Computed values

## AsTe [Fm-3m]
MACE-MPA-0 (machine-learned potential) results
unit cell volume (Z = 4): 206.8 Å³
volume per atom: 25.86 Å³

## Li2MgGeSe3S [P1]
LDA results
unit-cell volume (8 atoms): 179.0 Å³
volume per atom: 22.38 Å³

## CaAuZn2Ge [I4mm]
PET-OMat-S (machine-learned potential) results
cell volume V: 199.2 Å³
number of formula units Z: 2
volume per atom: 19.92 Å³

## GeO<sub>5</sub>W [I4mm]
PBE results
unit cell volume (14 atoms): 231.7 Å³